Calculated properties

Task: estimate the r²SCANh result for pyrochlore Lu2V2O7.
Answer: band gap by r2SCANh 1.28 eV and excess of the least direct gap over the band gap by r2SCANh 0.33 eV